Computed values

Ti3NbC (space group Pm-3m) by r2SCAN -> cell volume 75.21 Å³, number of atoms in the cell 5
ordered VOI0.5Br1.5 (space group P1, No. 1) by rVV10 -> cell volume (8 atoms) 181.7 Å³
Zr6Al2GaN3 (space group C2/m, No. 12) by HSE06 -> unit cell volume (Z = 2) 387.7 Å³
Ge5Sn (space group P3m1) by GFN1-xTB (tight binding) -> unit cell volume (Z = 1) 153.5 Å³